Computed values

ZrCoAs [Pnma, No. 62] by r2SCAN => D(EF) 0.19 per eV per atom